According to r2SCAN meta-GGA, Aurivillius-phase strontium bismuth tantalate (Cmc2<sub>1</sub>) (remark: signs depend on the cell's orientation) has a clamped-ion electro-optic coefficient r<sub>33</sub> of 0.65 pm/V, a clamped-ion electro-optic coefficient r<sub>23</sub> of 0.39 pm/V, a clamped-ion electro-optic coefficient r<sub>42</sub> of 0.39 pm/V, a clamped-ion electro-optic coefficient r<sub>13</sub> of -0.06 pm/V and a clamped-ion electro-optic coefficient r<sub>51</sub> of -0.06 pm/V.
At the r2SCAN meta-GGA level, AgGaSiS4 (I-4) (remark: signs depend on the cell's orientation) shows a clamped-ion electro-optic coefficient r<sub>41</sub> of 1.79 pm/V, a clamped-ion electro-optic coefficient r<sub>63</sub> of 1.76 pm/V, a clamped-ion electro-optic coefficient r<sub>13</sub> of -1.90 pm/V and a clamped-ion electro-optic coefficient r<sub>51</sub> of -1.93 pm/V.
According to r2SCAN meta-GGA, In<sub>2</sub>Na<sub>2</sub>S<sub>6</sub>Si (Cc) (remark: signs depend on the cell's orientation) has a clamped-ion electro-optic coefficient r<sub>11</sub> of -0.96 pm/V, a clamped-ion electro-optic coefficient r<sub>53</sub> of 0.92 pm/V, a clamped-ion electro-optic coefficient r<sub>31</sub> of 0.83 pm/V, a clamped-ion electro-optic coefficient r<sub>51</sub> of -0.45 pm/V, a clamped-ion electro-optic coefficient r<sub>23</sub> of -0.53 pm/V and a clamped-ion electro-optic coefficient r<sub>33</sub> of 1.22 pm/V.
According to r2SCAN meta-GGA, KCd(NO2)3 (R3) (remark: signs depend on the cell's orientation) has a clamped-ion electro-optic coefficient r<sub>33</sub> of 4.15 pm/V, a clamped-ion electro-optic coefficient r<sub>13</sub> of 1.60 pm/V, a clamped-ion electro-optic coefficient r<sub>51</sub> of 1.60 pm/V, a clamped-ion electro-optic coefficient r<sub>41</sub> of 0.00 pm/V, a clamped-ion electro-optic coefficient r<sub>22</sub> of 0.15 pm/V and a clamped-ion electro-optic coefficient r<sub>11</sub> of -0.12 pm/V.